Calculated properties

compound & space group & method & result \\
\hline
C16H12CoN2O6 & P21/c & r2SCAN+rVV10 & C11 54.5 GPa; C12 18.9 GPa; C13 27.4 GPa; C22 31.1 GPa; C23 18.1 GPa; C33 34.1 GPa \\
BaGe(SO4)2 & R-3m & DFT (r2SCAN) & C11 97.4 GPa; C12 35.4 GPa; C13 44.7 GPa; C33 122 GPa; C44 9.7 GPa; C14 3.2 GPa \\
Ca$_2$O$_6$ScTa & #11 & DFT (r2SCAN) & C11 269 GPa; C12 90.3 GPa; C13 117 GPa; C22 322 GPa; C23 95.8 GPa; C33 297 GPa \\
B$_2$BaGeSe$_6$ & #1 & DFT (r2SCAN) & C24 4.2 GPa; C25 1.8 GPa; C26 3.3 GPa; C34 4.1 GPa; C35 -6.0 GPa; C36 0.9 GPa \\
triclinic Dy$_{2}$Cu(SO$_{4}$)$_{2}$(TeO$_{3}$)$_{2}$ & P$\bar{1}$, #2 & DFT (r2SCAN) & C44 37.0 GPa; C55 50.8 GPa; C66 32.4 GPa; C14 7.8 GPa; C15 1.2 GPa; C16 11.5 GPa \\
Ca$_2$Sb$_2$Zn & #72 & r2SCAN+rVV10 & C44 20.9 GPa; C55 28.5 GPa; C66 22.6 GPa \\
Mo$_2$VW$_2$ & #166 & DFT (r2SCAN) & C11 440 GPa; C12 188 GPa; C13 205 GPa; C33 415 GPa; C44 142 GPa; C14 25.2 GPa \\
IrO$_6$PtSr & #149 & DFT (r2SCAN) & C11 205 GPa; C12 116 GPa; C13 69.8 GPa; C33 104 GPa; C44 42.2 GPa; C15 -11.7 GPa \\
NbSbSe$_4$ & #12 & r2SCAN+rVV10 & C46 -13.1 GPa \\
Y4Co3Ga & Pmm2 & DFT (r2SCAN) & C44 21.5 GPa; C55 31.6 GPa; C66 39.8 GPa \\
FeCoB2 & P21/m & DFT (r2SCAN) & C44 191 GPa; C55 150 GPa; C66 204 GPa; C15 12.9 GPa; C25 5.2 GPa; C35 -1.7 GPa \\
SbSc$_8$Te$_3$ & #6 & DFT (r2SCAN) & C46 0.1 GPa \\
La$_6$P$_2$SnTe$_3$ & #12 & r2SCAN+rVV10 & C11 141 GPa; C12 20.3 GPa; C13 26.4 GPa; C22 107 GPa; C23 60.5 GPa; C33 99.7 GPa \\
Co$_5$Mn & #65 & DFT (r2SCAN) & C44 129 GPa; C55 108 GPa; C66 127 GPa \\
Fe2Ni & Pnma & DFT (r2SCAN) & C11 269 GPa; C12 183 GPa; C13 95.4 GPa; C22 194 GPa; C23 184 GPa; C33 275 GPa \\
Cd$_2$HgSe$_3$ & #9 & r2SCAN+rVV10 and r2SCAN & C46 -6.3 GPa \\